Computed values

delafossite CuLaO2 in No. 166 by r²SCAN+D4 → unit cell volume (hexagonal axes, 12 atoms) 215.5 Å³, volume per atom 17.96 Å³
UCaSi4 in No. 51 by PBEsol (remark: not the ground state) → unit cell volume (Z = 2) 218.9 Å³, volume per atom 18.24 Å³
CoMoS2Se2 in Cm by rev-vdW-DF2 → unit cell volume (Z = 2) 217.8 Å³, volume per atom 18.15 Å³
Sr2CuO2Br2 in I4/mmm by r²SCAN+rVV10 → unit cell volume 271.9 Å³, number of formula units Z 2
Ag2ZnSnTe4 in I-4 by PBEsol → unit cell volume 498.5 Å³, number of formula units Z 2
tolovkite (IrSbS) by PET-MAD-S 1.6 (machine-learned potential) → unit cell volume (Z = 4) 226.2 Å³
Fe2NiSe3 in No. 59 by r²SCAN+rVV10 → unit cell volume (Z = 2) 236.8 Å³, volume per atom 19.73 Å³
Cu2GeTe2Se in No. 9 by r²SCAN+rVV10 → unit cell volume 591.4 Å³, number of atoms in the cell 24